First-principles data

Nb-Ru-Pd-Cu compound NbRuPdCu (No. 47); MACE-MPA-0 (machine-learned potential) (remark: without LO-TO splitting); highest-frequency Γ mode without LO–TO splitting: 227 cm^-1
triple perovskite Nb₂NiBa₃O₉; r2SCAN+U (remark: without LO-TO splitting); highest-frequency Γ mode without LO–TO splitting: 786 cm^-1
BaMo2O4 (Imma); BEEF-vdW (remark: without LO-TO splitting); highest-frequency Γ mode without LO–TO splitting: 553 cm^-1
Pd₆GeSi₂ (No. 189); SevenNet-0 (machine-learned potential) (remark: doubtful: it relaxed to a cell whose proportions differ from the given one's by over 8%; without LO-TO splitting); highest-frequency Γ mode without LO–TO splitting: 307 cm^-1
FrAgCu2Se2 (C2/m); r2SCAN+D3(BJ) (remark: without LO-TO splitting); highest-frequency Γ mode without LO–TO splitting: 332 cm^-1
Si2GeSn (P3m1); DFT (r2SCAN) (remark: without LO-TO splitting); highest-frequency Γ mode without LO–TO splitting: 454 cm^-1
barium bismuth selenide (BaBi₂Se₄) (No. 166); r2SCAN+rVV10 (remark: without LO-TO splitting); highest-frequency Γ mode without LO–TO splitting: 175 cm^-1
potassium sodium cadmium hydride (KNa₂CdH₅) (No. 71); r2SCAN+D4 (remark: without LO-TO splitting); highest-frequency Γ mode without LO–TO splitting: 1417 cm^-1
SrNi2Fe(PO4)3 (Imma); r2SCAN+U (remark: without LO-TO splitting); highest-frequency Γ mode without LO–TO splitting: 1114 cm^-1
Ca3As2P (P-62m); DFT (PBEsol) (remark: without LO-TO splitting); highest-frequency Γ mode without LO–TO splitting: 397 cm^-1
potassium lithium thorium oxide (K₂Li₂ThO₄) (No. 12), -2.25% biaxial (001) strain at constant perpendicular cell length; DFT (PBEsol) (remark: without LO-TO splitting); highest-frequency Γ mode without LO–TO splitting: 571 cm^-1
Rb₃VO₈C (No. 8); DFT (r2SCAN) (remark: without LO-TO splitting); highest-frequency Γ mode without LO–TO splitting: 1575 cm^-1
Ni-Sn compound Ni₃Sn (No. 194), under uniaxial strain of +1.2% in the [11̄00] direction; hybrid DFT (HSE06) (remark: without LO-TO splitting); highest-frequency Γ mode without LO–TO splitting: 264 cm^-1
MgScTiCSn (No. 47), under uniaxial strain of +2.25% in the [010] direction, other dimensions fixed; DFT (r2SCAN) (remark: without LO-TO splitting); highest-frequency Γ mode without LO–TO splitting: 562 cm^-1
Bi₁₄O₃₆Se₅ (No. 5); DFT (r2SCAN) (remark: without LO-TO splitting); highest-frequency Γ mode without LO–TO splitting: 869 cm^-1
CoNiTeO₆ (No. 102); PBEsol+U (remark: without LO-TO splitting); highest-frequency Γ mode without LO–TO splitting: 729 cm^-1